Computed values

| crystal | space group | method | result |
|---|---|---|---|
| HfTaSe2Te2 | Cm | rVV10 | unit cell volume 321.0 Å³; number of formula units Z 2 |
| monoclinic PdAg2Sn4 | C2/m | r2SCAN+SOC | unit cell volume 313.8 Å³; number of formula units Z 2 |
| ScGa3N4 | P-43m | r²SCAN | unit cell volume 96.94 Å³; number of formula units Z 1; volume per atom 12.12 Å³ |
| orthorhombic Zr6Cr3Ir2Pd | Cmmm | PBEsol | unit cell volume (24 atoms) 406.2 Å³ |
| rhombohedral YCuZn4 | R3m | HSE06 | unit cell volume (hexagonal axes, 18 atoms) 304.7 Å³; volume per atom 16.93 Å³ |
| tetragonal ordered CaCuSb0.25As0.75 | I4mm | PET-OMat-S (machine-learned potential) | unit cell volume 495.0 Å³; number of atoms in the cell 24 |
| tetragonal Ag2MgGeO4 | I-4 | r²SCAN | unit cell volume 219.8 Å³; number of formula units Z 2 |
| PtIn2 | Fm-3m | PBE | unit cell volume (Z = 4) 273.8 Å³ |
| Na4CrPtF12 | R-3m | PBE | unit cell volume (hexagonal axes) 759.2 Å³; number of atoms in the cell 54; volume per atom 14.06 Å³ |
| rhombohedral CdZn4S3Te2 | R3m | WC | unit cell volume (hexagonal axes) 724.8 Å³; number of formula units Z 3; volume per atom 24.16 Å³ |
| triclinic In2CrTe6 | P-1 | r2SCAN+rVV10 | unit cell volume (18 atoms) 584.5 Å³; volume per atom 32.47 Å³ |
| Sr2Pb4Te5S | C2/m | HSE06 | unit cell volume 819.9 Å³; number of atoms in the cell 24; volume per atom 34.16 Å³ |